formula, symmetry, case, functional, result
Co7Cu3, P3m1, -, OFR2, density of states within about 0.4 eV of the Fermi level 0.751 states/eV per atom; spin polarisation near the Fermi level -54.69 %; largest spin moment on one atom 1.674 μB
γ-TiAl, -, no spin, DFT-r2SCAN, volume 16.1 Å³/atom